GdHoCu2O4 (space group P-3m1) by r2SCAN meta-GGA (remark: 4f levels left out) -> energy above hull 27 meV/atom, density 6.87 g/cm³, net moment without the 4f moments of Ho 0.00 μB per formula unit
monoclinic CdSeO4·H2O (space group P21/c), p-type carriers by r2SCAN + spin-orbit coupling -> highest power factor over relaxation time (300 K) 5.6 ×10¹⁰ W/(m K² s), highest power factor over relaxation time (600 K) 7.7 ×10¹⁰ W/(m K² s), highest power factor over relaxation time (900 K) 8.6 ×10¹⁰ W/(m K² s)
cubic Fe3Ga (space group Pm-3n) by r2SCAN meta-GGA -> nearest neighbours (Fe–Fe) 2.31 Å, nearest neighbours (Fe–Ga) 2.58 Å
Ni3P(110) on a Si(110) substrate by r2SCAN+rVV10 with HSE06 band edges (remark: this method failed a lab check: a barrier's change between two metals on one substrate) -> electron barrier 0.538 eV, hole barrier 0.578 eV
tetragonal Ca2OSe (space group P4/nmm) by r2SCAN meta-GGA -> theoretical band gap 2.92 eV
BaIn2TiF8 (space group P2/m) by r2SCAN+U -> formation energy -3.13 eV per atom
12R-Cs2NaAlF6, electron transport by HSE06 + spin-orbit coupling -> Seebeck coefficient at 600 K (doping 1e+18 per cm³) -485 μV/K, Seebeck coefficient at 600 K (doping 1e+19 per cm³) -290 μV/K, Seebeck coefficient at 600 K (doping 1e+20 per cm³) -118 μV/K
amorphous In50Hf26Zr24 oxide by r2SCAN+rVV10 (remark: a learned potential made the glass) -> density 7.21 g/cm³
orthorhombic InAlO3 (space group Pnma) by r2SCAN meta-GGA -> hole mass (along c) 2.7 m_e, hole mass (along b) 3.5 m_e, hole mass (along a) 3.8 m_e
rhombohedral GaZr2(PO4)3 (space group R-3c) by r2SCAN meta-GGA -> r2SCAN gap without the coupling 4.83 eV
Ge/Si0.0625Ge0.8125Sn0.125 heterojunction, pseudomorphic on Ge(001) by HSE06 + spin-orbit coupling -> electron barrier from the first layer into the second -0.037 eV, hole barrier from the first layer into the second -0.193 eV, theoretical first layer's gap 0.716 eV, theoretical second layer's gap 0.486 eV
CrNi2Rh3 (space group Cmmm) by r2SCAN meta-GGA -> states at the Fermi level per eV per atom of its element (Cr 3d) 0.88, states at the Fermi level per eV per atom of its element (Ni 3d) 1.04, states at the Fermi level per eV per atom of its element (Rh 4d) 0.80
orthorhombic Cu2ZnO3 (space group Pmmn) by r2SCAN + spin-orbit coupling -> orbital moments (spins along [1 −0.01 0], Cu) 0.024 μB, orbital moments (spins along [0.08 1 0], Cu) 0.034 μB
monoclinic Ag2HgGeTeSe3 (space group Cm) by r2SCAN+rVV10 -> elastic constant (C46) -0.3 GPa
tetragonal CsCdAs (space group P4/nmm) by PET-MAD-S 1.6 (machine-learned potential) -> bulk modulus 20 GPa
rhombohedral NiIr3 (space group R-3m) by r2SCAN meta-GGA -> shear modulus 194 GPa, Young's modulus 486 GPa, Poisson ratio 0.25, density 19.6 g/cm³, hydrostatic bulk modulus 326 GPa, universal anisotropy index 0.29